| compound | space group | system | method | remark | result |
|---|---|---|---|---|---|
| Mn3Ru3ZnP4 | P-6m2 | - | DFT (r2SCAN) | - | bulk modulus B$_{0}$ 169 GPa |
| LaYMg$_{6}$ | P-6m2, no. 187 | - | DFT (r2SCAN) | - | bare conduction-electron plasma energy E$_{p}$ 2.65 eV; minimum unscreened plasma energy over polarizations 2.56 eV; lowest plasmon energy ħω_pl 11.10 eV; plasmonic quality factor −ε$_{1}$/ε$_{2}$ at 633 nm 0.53; solar absorptance of an opaque sample 35 %; visible light transmittance of a 10 nm film 27 % |
| NdSBr | P2$_{1}$/c, no. 14 | - | r2SCAN+rVV10 | - | vibrational free energy at 50 K 27 meV per atom; vibrational free energy at 100 K 21 meV per atom; vibrational free energy at 200 K -2 meV per atom; vibrational free energy at 298 K -36 meV per atom; vibrational free energy at 600 K -184 meV per atom; vibrational free energy at 1000 K -440 meV per atom |
| Ca$_{2}$PbTi$_{2}$Ta$_{2}$O$_{12}$ | P1, no. 1 | - | Meep, on r2SCAN with the gap of HSE06 | - | efficiency η of a metalens zone (λ = 365 nm) 86 % |
| MgCdVO$_{4}$ | Cm, no. 8 | - | DFT (PBEsol) | - | mean atomic volume 12 Å³/atom |
| Fr$_{2}$NaGaF$_{6}$ | Fm-3m, no. 225 | cell parameters taken from Fr$_{2}$NaInF$_{6}$ | hybrid DFT (HSE06) | - | average nearest-neighbor distance 2.261 Å; ⟨d$_{NN}$⟩ (Ga site, 6-fold coordination) 1.931 Å |
| Rb3TlRe4Te10 | R3 | - | r2SCAN+rVV10 | - | mean atomic volume 36 Å³/atom |
| Ag$_{2}$BiO$_{3}$ | Pnn2, no. 34 | - | DFT (r2SCAN) | - | energy above the convex hull 0.0 meV per atom; E$_{coh}$ 3.40 eV per atom; D$_{calc}$ 8.60 g/cm³; ΔE$_{f}$ with SOC -0.559 eV per atom |
| EuPaP2 | R-3m | - | DFT (r2SCAN) | - | reflectivity at 450 nm 40 %; reflectivity at 550 nm 38 %; reflectivity at 633 nm 36 %; reflectivity at 650 nm 34 % |
| BaCu$_{2}$O$_{2}$ | I4$_{1}$/amd, no. 141 | hole transport | r2SCAN + spin-orbit coupling | - | thermopower S with 1e+18 carriers/cm³ at 900 K 774 μV K⁻¹; thermopower S with 1e+19 carriers/cm³ at 900 K 577 μV K⁻¹; thermopower S with 1e+20 carriers/cm³ at 900 K 381 μV K⁻¹; thermopower S with 1e+21 carriers/cm³ at 900 K 204 μV K⁻¹ |
| Sc$_{2}$S | R-3m, no. 166 | - | r2SCAN, from the Fermi surface | - | average plasma frequency 2.91 eV |
| monolayer PdSe2 on Os(10-10) | - | - | r2SCAN+rVV10 | the sheet didn't stay whole | unrelaxed separation energy per unit area 5.170 J m-2; sheet-to-surface distance 1.706 Å; contact work function 5.110 eV; vacuum level shift on adding the 2D layer 0.181 eV |
| Ca$_{2}$Pd$_{3}$Ga$_{4}$Ge | P-4m2, no. 115 | - | DFT (r2SCAN) | - | abs(C$_{Q}$) for Ge 33.9 MHz; highest Ge NQR frequency 5.64 MHz |
| Y3GeOS | P21/m | - | DFT (r2SCAN) | metallic, and in good metals electrons carry most of the heat | ratio of bulk to shear moduli (K/G) 1.56; longitudinal wave speed c$_{L}$ 5.30 km/s; transverse sound velocity 3.11 km/s; Debye velocity 3.45 km/s; Debye temperature 363 K; glass limit of κ$_{lat}$ 0.80 W/m·K |
| Sc$_{5}$Rh$_{2}$ | Ibam, no. 72 | - | DFT (r2SCAN) | - | ⟨q$_{Bader}$⟩(Sc) 1.32 e; ⟨q$_{Bader}$⟩(Rh) -3.29 e |
| 2H-YCuO$_{2}$ | P6$_{3}$/mmc, no. 194 | under biaxial strain of -0.8% in the (10-10) plane | DFT (r2SCAN) | - | min. optical phonon freq. at Γ (imag. as negative) 34.11 cm^-1; average lattice thermal conductivity at 300 K 19.74 W/m·K; lattice thermal conductivity perpendicular to the c axis at 300 K 18.16 W/m·K; lattice thermal conductivity parallel to c (300 K) 22.92 W/m·K; orientation-averaged phonon thermal conductivity at 300 K for isotopically pure material 20.06 W/m·K |